r²SCAN run on Co₃FeSi₂ [#8], ordered Cm structure with 38% unlike-atom pairs (remark: doubtful: the cell isn't fully relaxed) finished: formation energy = -0.34 eV per atom
r2SCAN with HSE06 band edges run on BiAgSCl₂ [#63], Cl self-interstitial, under the most favorable growth conditions for the defect finished: formation energy with Fermi level at valence band top (charge +1) = 1.25 eV, formation energy with Fermi level at valence band top (charge -1) = 2.83 eV
r²SCAN run on AuAg2Sn [I-4m2], (100) surface, 6.5 Å film finished: surface energy = 0.78 J/m²
r²SCAN run on Pt₂Ca₃Ge₃ [#63] finished: interband ε2 (3 eV) = 12, interband ε2 (5 eV) = 6.5
LDA run on IrCrCaGe₂ [#119] (remark: without LO-TO splitting) finished: highest zone-center phonon frequency = 286 cm⁻¹
r²SCAN run on Zn₃PdBa [#221] finished: absorption of a small sphere in water (400 to 700 nm) = 16 μm²/μm³, absorption of a small sphere in water (700 to 1350 nm) = 9.8 μm²/μm³
GGA-PBEsol run on Ga₃Ag₂ [#164] finished: lowest optical phonon at the zone centre (negative if imaginary) = 50.75 cm⁻¹
r²SCAN run on LiCrGe2O6 [C2/c], (001) surface, 5.1 Å film finished: surface electron affinity = 4.76 eV